Computed values

According to r2SCAN+rVV10, Fm-3m HfO2(110) on F-43m ZnSe(110) has a work of separation of 0.662 J/m², a shortest distance across of 1.89 Å and an interface dipole of -0.899 eV. At the r2SCAN+rVV10 level, Ba2La3Se6 (C2/m) shows an absorption of a small sphere in water (400 to 700 nm) of 1.8 μm²/μm³ and an absorption of a small sphere in water (700 to 1350 nm) of 2.8 μm²/μm³. At the r2SCAN+rVV10 level, a rhombohedral LaCuO2(01-12)/orthorhombic Cu2CdGeS4(010) junction shows a work of separation of 0.71 J/m², a shortest distance across of 2.03 Å and an interface dipole of -1.44 eV. According to HSE, Rb2AgYF6 (P21/c) has a theoretical least direct gap of 5.25 eV and a theoretical band gap with spin-orbit coupling of 5.00 eV. At the r²SCAN level, Sr2Au4ZnGe3 (P-4m2) shows a field gradient Vzz (Sr) of 1.13 ×10²¹ V/m², a field gradient's asymmetry (Sr) of 0.33, a quadrupole coupling size (Sr) of 8.30 MHz, a highest NQR line (Sr) of 1.37 MHz, a field gradient Vzz (Zn) of 0.96 ×10²¹ V/m² and a field gradient's asymmetry (Zn) of 0.00. At the r2SCAN shifted to the HSE06 gap level, lanthanum oxysulfate (I-42m, no. 121) shows a refractive index at long wavelengths of 1.81, an electronic permittivity of 3.26, a refractive index at 589 nm of 1.83, a birefringence at long wavelengths of 0.038, a birefringence at 589 nm of 0.041 and a Abbe number of 53. According to HSE06 + spin-orbit coupling, electrons in AgZnF3 (R-3c) has a Seebeck coefficient at 600 K (doping 1e+18 per cm³) of -478 μV/K, a Seebeck coefficient at 600 K (doping 1e+19 per cm³) of -283 μV/K and a Seebeck coefficient at 600 K (doping 1e+20 per cm³) of -113 μV/K. According to r2SCAN with HSE06 band edges, lithium substituting for cadmium in Cd5OS4 (I-4m2, no. 119) (4e (0, 0, 0.22)) (remark: further charges may be stable) has a transition level above valence band (0/-1) of 0.69 eV and a transition level below conduction band (0/-1) of 1.05 eV. At the r2SCAN shifted to the HSE06 gap level, Sb3O4F (P21/c, no. 14) shows an onset of direct absorption at 1 per μm of 4.08 eV, a theoretical onset above band gap of 0.09 eV, an onset of direct absorption at 10 per μm of 4.51 eV, a direct absorption at 589 nm of 0.00 per μm and an efficiency of an ideal solar cell 0.5 μm thick by direct absorption of 0.0 %. At the r²SCAN level, the Ba-Au-Zn compound Ba3AuZn3 (C2/m, no. 12) shows a formation energy of -0.3 eV/atom. At the r²SCAN level, the Y-Cr-Fe compound YCr4Fe8 (I4/mmm, no. 139) shows a magnetic moment of 1.2 μB/atom. At the r²SCAN level, ordered Sc4.5Al1.5N (P-3m1, no. 164) (remark: the magnetic order is undecided) shows a largest atomic moment of 0.11 μB, a magnetisation of 0.08 T, a size of the spin polarisation at Fermi level of 37 % and a lead of parallel spins over the best other order of 4 meV per magnetic atom.